Simulation summary

[HSE06] Cs2ZnO2 (Ibam, No. 72): calculated band gap = 3.41 eV
[r2SCAN] RaRh2Ge2 (I4/mmm, No. 139): calculated band gap = 0.00 eV